First-principles data

crystal & space group & system & theory & remark & result \\
\hline
K2AuI & P21/m, no. 11 & - & r²SCAN+rVV10 & - & electron DOS effective mass 1.9 m_0; N_c at 300 K 6.4e+19 per cm³; energy offset of the second conduction band from the first 0.78 eV; hole effective mass 2.0 m_0; hole DOS mass m_dh 3.6 m_0; N_v at 300 K 1.7e+20 per cm³ \\
caesium hexatantalate & I4/m, no. 87 & - & r2SCAN meta-GGA & - & E above hull 0.0 meV/atom; cohesive energy E_c 6.02 eV/atom; volumetric mass density 5.87 g/cm³; DFT+SOC formation energy -2.768 eV/atom \\
Ca3PBrCl2 & P4/mmm & - & PET-OMAD-S (machine-learned potential) & - & ΔH_f -2.00 eV/atom \\
Sc2TiPtN & P4/mmm, no. 123 & - & r2SCAN meta-GGA & - & (ρλ)_max (worst transport axis) 36.5 ×10⁻¹⁶ Ω m² \\
HfN(100) [Fm-3m] grown on Cu(100) [Fm-3m] & - & - & r²SCAN+rVV10 & - & interface separation energy 2.44 J/m2; shortest nearest-neighbour distance across the interface 2.32 angstrom; Φ(HfN) − Φ(Cu) -2.48 eV \\
C4H21NO6 & P21/m, no. 11 & - & r²SCAN+rVV10 & - & ΔH_f -0.67 eV/atom \\
La2AgGa3Al4 & P-4m2 & - & r2SCAN meta-GGA & - & (ρλ)_max (worst transport axis) 73.3 ×10⁻¹⁶ Ω m² \\
Cs4NaAg3F12 & I4/mmm, no. 139 & - & r2SCAN meta-GGA & - & hole eff. mass (ab plane) 1.1 m_0 \\
TaFeIr2 & P4/mmm, no. 123 & - & r2SCAN meta-GGA & - & unscreened Drude plasma frequency ħω_p 4.30 eV; minimum unscreened plasma energy over polarizations 3.72 eV; position of the lowest plasmon resonance 15.15 eV; solar absorptivity of the opaque material 42 %; daylight transmittance of a 10 nm film 15 %; width of the hyperbolic region 0.00 eV \\
Sr2MgPt3As4 & P-4m2 & - & r2SCAN meta-GGA & - & CIELAB lightness L* 66; CIELAB a* (+ red, − green) 2; b* value 5; CIELAB chroma C* 5 \\
KAgCmTe3 & Cmcm, no. 63 & - & r²SCAN+rVV10 & - & zz component of the K electric-field-gradient tensor in its principal axis system -0.13 ×10²¹ V/m²; asymmetry parameter η of the K EFG tensor 0.43; magnitude of e²qQ/h at the K site 0.183 MHz; highest ν_NQR(K) 0.094 MHz; zz component of the Ag electric-field-gradient tensor in its principal axis system -2.36 ×10²¹ V/m²; asymmetry parameter η of the Ag EFG tensor 0.56 \\
Gd2SiI2 & P-3m1, no. 164 & - & HSE06 hybrid DFT & - & calculated band gap 0.40 eV \\
Ru(10-11)/single-layer α-In2Se3 (octahedral In down) junction & - & - & r²SCAN+rVV10 & the sheet didn't stay whole & W_ad (unrelaxed) 3.282 J/m2; equilibrium interlayer distance d_eq 1.775 angstrom; contact work function 5.115 eV; vacuum-level shift ΔE_vac upon sheet adsorption -0.914 eV \\
Sr2AuSb & Fm-3m, no. 225 & - & r²SCAN+rVV10 & - & root-mean-square displacement of Sr along one axis at 298 K 0.112 angstrom; root-mean-square displacement of Au along one axis at 298 K 0.174 angstrom; root-mean-square displacement of Sb along one axis at 298 K 0.105 angstrom \\
RbCaBrI2 & P21/m, no. 11 & S(Br) center, 1 out of 6 & DFT-LDA & - & net spin magnetisation per cell 1 μB; largest local spin magnetic moment μ_spin 0.808 μB \\
Rb2Mn(HPO4)(H2PO4)F2 & P21, no. 4 & - & r²SCAN+U & - & ΔH_f -2.26 eV/atom \\
La2Ni4CoSi3 & P-4m2 & +5.4% shear strain between [100] and [001] & DFT (PBEsol) & - & calculated band gap 0.00 eV \\
SrCuW2O8 & P-1 & - & r2SCAN meta-GGA & - & E above hull 49 meV/atom; cohesive energy E_c 5.99 eV/atom; volumetric mass density 6.59 g/cm³; DFT+SOC formation energy -2.286 eV/atom \\
FePb & P6/mmm, no. 191 & - & MACE-MPA-0 (machine-learned potential) & - & V/N 20.3 Å^3/atom \\
Cs4VSe4 & I41/acd, no. 142 & - & r2SCAN meta-GGA & - & bulk elastic modulus 17 GPa \\
BaMg5As4 & P-3m1, no. 164 & - & HSE06 hybrid DFT & - & high-frequency dielectric constant 8.56; index of refraction 2.93; Δn 0.112; sub-bandgap reflectance 0.241; α_el 41.0 Å³ per formula unit \\
calcium tin oxide & R-3, no. 148 & free carriers (electrons) & HSE06 + SOC & - & largest ratio of power factor to scattering time at 300 K 2.6 ×10¹⁰ W/(m K² s); largest ratio of power factor to scattering time at 600 K 7.1 ×10¹⁰ W/(m K² s); largest ratio of power factor to scattering time at 900 K 13 ×10¹⁰ W/(m K² s) \\
W2C(010) [Pbcn]/Ta2O5(110) [C2/c] Schottky contact & - & - & r²SCAN+rVV10 with HSE06 band edges & this method failed a lab check: a barrier's change between two metals on one substrate & Φ_Bn 0.732 eV; Φ_Bp 3.95 eV \\
CuScSe2 & Pmm2, no. 25 & P = 0.5 GPa & r²SCAN+D3(BJ) & - & minimum optical phonon frequency ω_min at the Γ point (imaginary modes negative) 120.7 cm^-1 \\